## KPdBrF2 (Cmcm)
r²SCAN results
plasma frequency: 3.95 eV
r.m.s. Fermi speed: 7.38 ×10⁵ m/s
resistivity–mean free path product (ρλ): 24.0 ×10⁻¹⁶ Ω m²
maximum plasma frequency: 4.87 eV
ρλ product along the best axis: 15.8 ×10⁻¹⁶ Ω m²

## Ta$_4$VRu$_3$ (Pmmm)
r²SCAN results
plasma frequency: 3.70 eV
r.m.s. Fermi speed: 3.96 ×10⁵ m/s
resistivity–mean free path product (ρλ): 16.0 ×10⁻¹⁶ Ω m²
lowest Drude plasma frequency: 2.67 eV
maximum plasma frequency: 4.27 eV
ρλ product along the best axis: 11.6 ×10⁻¹⁶ Ω m²

## ZrRhZn (P$\bar{6}$2m)
r²SCAN results
plasma frequency: 3.14 eV
r.m.s. Fermi speed: 3.05 ×10⁵ m/s
resistivity–mean free path product (ρλ): 16.2 ×10⁻¹⁶ Ω m²
lowest Drude plasma frequency: 2.81 eV
maximum plasma frequency: 3.71 eV
ρλ product along the best axis: 12.6 ×10⁻¹⁶ Ω m²

## Dy$_5$Ge$_3$C (P6$_3$/mcm)
r²SCAN results
plasma frequency: 1.92 eV
r.m.s. Fermi speed: 2.06 ×10⁵ m/s
resistivity–mean free path product (ρλ): 30.6 ×10⁻¹⁶ Ω m²
lowest Drude plasma frequency: 1.13 eV
maximum plasma frequency: 2.92 eV
ρλ product along the best axis: 14.4 ×10⁻¹⁶ Ω m²

## Ti$_8$ON$_3$ (C2/m)
r²SCAN results
plasma frequency: 3.21 eV
r.m.s. Fermi speed: 2.32 ×10⁵ m/s
resistivity–mean free path product (ρλ): 12.4 ×10⁻¹⁶ Ω m²
lowest Drude plasma frequency: 2.83 eV
maximum plasma frequency: 3.84 eV
ρλ product along the best axis: 9.38 ×10⁻¹⁶ Ω m²

## Rb$_4$TlBr$_6$ (P4/mnc)
r2SCAN+rVV10 results
plasma frequency: 1.90 eV
r.m.s. Fermi speed: 6.01 ×10⁵ m/s
resistivity–mean free path product (ρλ): 81.4 ×10⁻¹⁶ Ω m²
lowest Drude plasma frequency: 0.19 eV
maximum plasma frequency: 3.29 eV
ρλ product along the best axis: 27.3 ×10⁻¹⁶ Ω m²

## PdAuZnAl (P4mm)
r²SCAN results
plasma frequency: 8.42 eV
r.m.s. Fermi speed: 12.4 ×10⁵ m/s
resistivity–mean free path product (ρλ): 8.74 ×10⁻¹⁶ Ω m²
lowest Drude plasma frequency: 8.25 eV
maximum plasma frequency: 8.51 eV
ρλ product along the best axis: 8.62 ×10⁻¹⁶ Ω m²

## GeP$_3$ (Pmm2)
r²SCAN results
plasma frequency: 6.55 eV
r.m.s. Fermi speed: 9.76 ×10⁵ m/s
resistivity–mean free path product (ρλ): 12.9 ×10⁻¹⁶ Ω m²
lowest Drude plasma frequency: 3.21 eV
maximum plasma frequency: 10.15 eV
ρλ product along the best axis: 6.40 ×10⁻¹⁶ Ω m²

## Hf$_4$RuRh$_3$ (I4/mmm)
r²SCAN results
plasma frequency: 5.26 eV
r.m.s. Fermi speed: 5.12 ×10⁵ m/s
resistivity–mean free path product (ρλ): 9.60 ×10⁻¹⁶ Ω m²
lowest Drude plasma frequency: 5.13 eV
maximum plasma frequency: 5.51 eV
ρλ product along the best axis: 9.31 ×10⁻¹⁶ Ω m²

## CrTi$_2$S$_6$ (C2/m)
r2SCAN+rVV10 results
plasma frequency: 2.19 eV
r.m.s. Fermi speed: 3.60 ×10⁵ m/s
resistivity–mean free path product (ρλ): 40.4 ×10⁻¹⁶ Ω m²
lowest Drude plasma frequency: 1.35 eV
maximum plasma frequency: 2.96 eV
ρλ product along the best axis: 22.8 ×10⁻¹⁶ Ω m²

## LaRhCN (P4/nmm)
r²SCAN results
plasma frequency: 4.32 eV
r.m.s. Fermi speed: 5.67 ×10⁵ m/s
resistivity–mean free path product (ρλ): 15.6 ×10⁻¹⁶ Ω m²
lowest Drude plasma frequency: 4.26 eV
maximum plasma frequency: 4.34 eV
ρλ product along the best axis: 15.3 ×10⁻¹⁶ Ω m²

## Mg$_3$PdSn (Pmma)
r²SCAN results
plasma frequency: 5.82 eV
r.m.s. Fermi speed: 10.2 ×10⁵ m/s
resistivity–mean free path product (ρλ): 15.6 ×10⁻¹⁶ Ω m²
lowest Drude plasma frequency: 4.93 eV
maximum plasma frequency: 6.86 eV
ρλ product along the best axis: 12.1 ×10⁻¹⁶ Ω m²

## BaCa$_2$PdO$_5$ (Immm)
r²SCAN results
plasma frequency: 0.51 eV
r.m.s. Fermi speed: 1.84 ×10⁵ m/s
resistivity–mean free path product (ρλ): 442 ×10⁻¹⁶ Ω m²
lowest Drude plasma frequency: 0.18 eV
maximum plasma frequency: 0.82 eV
ρλ product along the best axis: 194 ×10⁻¹⁶ Ω m²

## Sr$_2$Cu$_6$Al$_3$ (R$\bar{3}$c)
r²SCAN results
plasma frequency: 3.15 eV
r.m.s. Fermi speed: 4.66 ×10⁵ m/s
resistivity–mean free path product (ρλ): 25.3 ×10⁻¹⁶ Ω m²
lowest Drude plasma frequency: 2.81 eV
maximum plasma frequency: 3.30 eV
ρλ product along the best axis: 23.1 ×10⁻¹⁶ Ω m²

## CaHf2Ni9 (R-3m)
r²SCAN results
plasma frequency: 2.72 eV
r.m.s. Fermi speed: 2.23 ×10⁵ m/s
resistivity–mean free path product (ρλ): 17.1 ×10⁻¹⁶ Ω m²
lowest Drude plasma frequency: 2.36 eV
maximum plasma frequency: 2.88 eV
ρλ product along the best axis: 15.8 ×10⁻¹⁶ Ω m²

## TiTaVRh (P4mm)
r²SCAN results
plasma frequency: 3.36 eV
r.m.s. Fermi speed: 3.65 ×10⁵ m/s
resistivity–mean free path product (ρλ): 17.0 ×10⁻¹⁶ Ω m²
lowest Drude plasma frequency: 2.11 eV
maximum plasma frequency: 3.83 eV
ρλ product along the best axis: 13.2 ×10⁻¹⁶ Ω m²